Simulation summary

Task: estimate the r2SCAN+rVV10 result for Se-As-Si-Ge glass (29 at.% As, 22 at.% Si and 19 at.% Ge, balance Se) (remark: a learned potential made the glass; this method failed its lab check; its conductivities tend to be low).
Answer: Allen–Feldman (AF) thermal conductivity at T = 300 K 0.205 W m-1 K-1 and thermal diffusivity coefficient at 300 K 0.139 mm²/s

Task: estimate the r2SCAN+rVV10 result for amorphous La50Hf28Nb22 oxide (remark: a learned potential made the glass; this method failed its lab check; its conductivities tend to be low).
Answer: Allen–Feldman (AF) thermal conductivity at T = 300 K 0.716 W m-1 K-1 and thermal diffusivity coefficient at 300 K 0.322 mm²/s

Task: estimate the r2SCAN+rVV10 result for amorphous Ge36As30Te34 (remark: a learned potential made the glass; this method failed its lab check; its conductivities tend to be low).
Answer: Allen–Feldman (AF) thermal conductivity at T = 300 K 0.162 W m-1 K-1 and thermal diffusivity coefficient at 300 K 0.118 mm²/s

Q: What does r2SCAN+rVV10 give for lead lanthanum tellurium oxide glass (Pb0.36La0.14Te0.5O1.57) (remark: a learned potential made the glass; this method failed its lab check; its conductivities tend to be low)?
A: The Allen–Feldman (AF) thermal conductivity at T = 300 K is 0.386 W m-1 K-1 and the thermal diffusivity coefficient at 300 K is 0.204 mm²/s.

Task: estimate the r2SCAN+rVV10 result for amorphous Y3Al5O12 (remark: a learned potential made the glass; this method failed its lab check; its conductivities tend to be low).
Answer: Allen–Feldman (AF) thermal conductivity at T = 300 K 1.01 W m-1 K-1 and thermal diffusivity coefficient at 300 K 0.430 mm²/s

Q: What does r2SCAN+rVV10 give for aluminum titanium oxide glass (Al0.58Ti0.42O1.71) (remark: a learned potential made the glass; this method failed its lab check; its conductivities tend to be low)?
A: The Allen–Feldman (AF) thermal conductivity at T = 300 K is 1.38 W m-1 K-1 and the thermal diffusivity coefficient at 300 K is 0.538 mm²/s.

Q: What does r2SCAN+rVV10 give for HfSiON glass (26.9 at.% Hf, 7.2 at.% Si, 61.3 at.% O and 4.6 at.% N) (remark: a learned potential made the glass; this method failed its lab check; its conductivities tend to be low)?
A: The Allen–Feldman (AF) thermal conductivity at T = 300 K is 0.744 W m-1 K-1 and the thermal diffusivity coefficient at 300 K is 0.311 mm²/s.

Q: What does r2SCAN+rVV10 give for Ge-Sb-Se-Te glass (28 at.% Sb, 20 at.% Se and 13 at.% Te, balance Ge) (remark: a learned potential made the glass; this method failed its lab check; its conductivities tend to be low)?
A: The Allen–Feldman (AF) thermal conductivity at T = 300 K is 0.165 W m-1 K-1 and the thermal diffusivity coefficient at 300 K is 0.121 mm²/s.

Q: What does r2SCAN+rVV10 give for tin indium zirconium oxide glass (Sn0.46In0.27Zr0.27O1.865) (remark: a learned potential made the glass; this method failed its lab check; its conductivities tend to be low)?
A: The Allen–Feldman (AF) thermal conductivity at T = 300 K is 0.860 W m-1 K-1 and the thermal diffusivity coefficient at 300 K is 0.350 mm²/s.

Task: estimate the r2SCAN+rVV10 result for aluminum silicon oxide glass (Al0.61Si0.39O1.695) (remark: a learned potential made the glass; this method failed its lab check; its conductivities tend to be low).
Answer: Allen–Feldman (AF) thermal conductivity at T = 300 K 1.13 W m-1 K-1 and thermal diffusivity coefficient at 300 K 0.534 mm²/s

Q: What does r2SCAN+rVV10 give for Si0.105C0.895:H glass (5 at.% H, ρ = 2.803 g/cm³) (remark: a learned potential made the glass; this method failed its lab check; its conductivities tend to be low)?
A: The Allen–Feldman (AF) thermal conductivity at T = 300 K is 1.53 W m-1 K-1 and the thermal diffusivity coefficient at 300 K is 0.755 mm²/s.

Task: estimate the r2SCAN+rVV10 result for Si0.634B0.085C0.28:H glass (18 at.% H, ρ = 1.902 g/cm³) (remark: a learned potential made the glass; this method failed its lab check; its conductivities tend to be low).
Answer: Allen–Feldman (AF) thermal conductivity at T = 300 K 0.534 W m-1 K-1 and thermal diffusivity coefficient at 300 K 0.333 mm²/s

Task: estimate the r2SCAN+rVV10 result for B7N3 glass (ρ = 3.190 g/cm³) (remark: a learned potential made the glass; the glass is under strong stress; this method failed its lab check; its conductivities tend to be low).
Answer: Allen–Feldman (AF) thermal conductivity at T = 300 K 2.26 W m-1 K-1 and thermal diffusivity coefficient at 300 K 0.859 mm²/s

Task: estimate the r2SCAN+rVV10 result for silicon aluminum zirconium oxide glass (Si0.53Al0.4Zr0.07O1.8) (remark: a learned potential made the glass; this method failed its lab check; its conductivities tend to be low).
Answer: Allen–Feldman (AF) thermal conductivity at T = 300 K 0.927 W m-1 K-1 and thermal diffusivity coefficient at 300 K 0.479 mm²/s

Q: What does r2SCAN+rVV10 give for niobium silicon germanium oxide glass (Nb0.39Si0.37Ge0.24O2.195) (remark: a learned potential made the glass; the cells have voids; this method failed its lab check; its conductivities tend to be low)?
A: The Allen–Feldman (AF) thermal conductivity at T = 300 K is 0.628 W m-1 K-1 and the thermal diffusivity coefficient at 300 K is 0.355 mm²/s.

Q: What does r2SCAN+rVV10 give for Te-Sb glass (14 at.% Sb, balance Te) (remark: a learned potential made the glass; this method failed its lab check; its conductivities tend to be low)?
A: The Allen–Feldman (AF) thermal conductivity at T = 300 K is 0.149 W m-1 K-1 and the thermal diffusivity coefficient at 300 K is 0.133 mm²/s.